Computed values

formula & symmetry & system & theory & result \\
\hline
SrRuCuO5 & C2/c & neutral Sr vacancy, 32-atom cell, from the pure elements & PET-OMat-S (machine-learned potential) & formation energy 7.10 eV \\
In2TeSe2 & No. 12 & - & HSE06 + spin-orbit coupling & undoped conductivity over relaxation time (best conducting, 600 K) 0.0020 ×10¹⁸ per Ω m s; undoped conductivity over relaxation time (best conducting, 900 K) 0.070 ×10¹⁸ per Ω m s; undoped conductivity over relaxation time (second, 600 K) 0.00056 ×10¹⁸ per Ω m s; undoped conductivity over relaxation time (second, 900 K) 0.018 ×10¹⁸ per Ω m s; undoped conductivity over relaxation time (third, 600 K) 0.00051 ×10¹⁸ per Ω m s; undoped conductivity over relaxation time (third, 900 K) 0.016 ×10¹⁸ per Ω m s \\